DFT-r2SCAN run on orthorhombic NdRhSn₂ in Cmcm finished: conventional cell volume (16 atoms) = 366.6 Å³
DFT-r2SCAN run on Cr2InSi in P1 finished: unit cell volume (28 atoms) = 454.4 Å³, volume per atom = 16.23 Å³
DFT-PBEsol run on monoclinic Ba₄PtSI₂ in P2/m finished: cell volume V = 295.6 Å³, number of atoms in the cell = 8
DFT-r2SCAN run on Fe3Mo3Ge2 in R32 finished: unit-cell volume (hexagonal axes) = 332.9 Å³, number of formula units Z = 3